Simulation summary

Calculations on MgNiGa5 [P4/mmm] with DFT (r2SCAN) yield a shear modulus of 19.8 GPa, a Young's modulus of 55.0 GPa, a Poisson ratio of 0.39, a density of 6.31 g/cm³, a hydrostatic bulk modulus of 79.9 GPa and a universal anisotropy index of 1.3.

With hybrid DFT (HSE06), we obtain for magnesium hexafluorosilicate [No. 148] a theoretical least direct gap of 10.41 eV.

Calculations on Ba₃Sr₂Ga₂ [No. 12] with DFT (r2SCAN) yield a log moment slope with log volume of 0.31 and a hydrostatic bulk modulus of 14.9 GPa.

With DFT (r2SCAN), we obtain for Pd₄CuIn [No. 12] an interband ε2 (0.5 eV) of 39, an interband ε2 (0.75 eV) of 25, an interband ε2 (1 eV) of 24, an interband ε2 (1.25 eV) of 23, an interband ε2 (1.5 eV) of 19 and an interband ε2 (2 eV) of 15.

With DFT (r2SCAN), we obtain for Ba₃CaSn₂ [No. 72] an electronic permittivity of 14.7, an ionic permittivity of 14.9, a refractive index of 3.83, a birefringence of 0.135, a reflectance below the gap of 0.343 and an electronic polarisability of 50.4 Å³ per formula unit.

With DFT (r2SCAN), we obtain for HfFe₄B₂ [No. 136] a mean Bader charge (Hf) of 1.71 e, a mean Bader charge (Fe) of 0.06 e and a mean Bader charge (B) of -0.97 e.

Calculations on TiCoIrPt [No. 47] with DFT (r2SCAN) yield an elastic constant (C11) of 381 GPa, an elastic constant (C12) of 184 GPa, an elastic constant (C13) of 181 GPa, an elastic constant (C22) of 335 GPa, an elastic constant (C23) of 181 GPa and an elastic constant (C33) of 371 GPa.

With rVV10, we obtain for an iodine-for-sulfur substitution (I_S) in 2H-niobium disulfide [No. 194] (1 of 16 replaced) a density of states within about 0.4 eV of the Fermi level of 0.611 states/eV per atom.